crystal; symmetry; method; r2SCAN electron mean free path at 300 K [nm]
Ba₂N₂PtRh; Pmmm; phonons alone in r²SCAN, at 300 K; 28.3
Nb3Te; Pm-3n; phonons alone in r²SCAN, at 300 K; 4.0
Pd₂RhTh; P4/mmm; phonons alone in r²SCAN, at 300 K; 15.1
LiPdPtZn; F4̄3m; phonons alone in r²SCAN, at 300 K; 39.7
AcAg; Pm-3m; phonons alone in r²SCAN, at 300 K; 8.0
As₂Lu₃Te; Immm; phonons alone in r²SCAN, at 300 K; 11.8